Simulation summary

Compound, Space group, Theory, Result
rhombohedral BiAgSe₂, R3̄m, r2SCAN, unit cell volume (hexagonal axes) 298.2 Å³; number of formula units Z 3
half-Heusler BiCoZr, -, PBE, unit cell volume 241.1 Å³; number of formula units Z 4; volume per atom 20.09 Å³
SrMn23F48, P1, r²SCAN+U, unit cell volume (72 atoms) 941.8 Å³; volume per atom 13.08 Å³
rhombohedral PbCsBr₃, R3̄, HSEsol, unit cell volume (hexagonal axes) 1296 Å³; number of formula units Z 6
rhombohedral Co₆W₅Nb₂, R3m, r2SCAN, unit cell volume (hexagonal axes) 519.1 Å³; number of atoms in the cell 39
orthorhombic Bi₂SrBa₂, Ibam, r²SCAN+rVV10, unit cell volume (20 atoms) 919.0 Å³
Mo4PtB4, P-4m2, PBE, unit cell volume (Z = 1) 99.36 Å³
monoclinic CaSO₃, P2₁/c, r2SCAN, unit cell volume (80 atoms) 1086 Å³
orthorhombic PtBaO₂, Pnma, r2SCAN, unit cell volume 309.8 Å³; number of atoms in the cell 16
monoclinic HfLu₂O₅, C2/c, HSE06, unit cell volume (32 atoms) 436.8 Å³
tetragonal ordered Sn₀.₅Si₀.₅O₂, P4̄2₁m, rigid-ion Morse (force field), unit cell volume (12 atoms) 121.0 Å³
rhombohedral Ti₃Zr₂, R3̄m, EAM (force field), unit cell volume (hexagonal axes) 295.9 Å³; number of formula units Z 3
Cd4ZnHgTe6, Pm, PBEsol, unit cell volume (12 atoms) 399.4 Å³
LaAgO3, R-3c, r2SCAN, unit cell volume (hexagonal axes) 404.2 Å³; number of formula units Z 6; volume per atom 13.47 Å³
hexagonal LiS, P6₃/mmc, BLYP, unit cell volume 140.2 Å³; number of atoms in the cell 8; volume per atom 17.53 Å³
CrRuF8, P-1, r²SCAN+U+rVV10, unit cell volume 479.6 Å³; number of atoms in the cell 40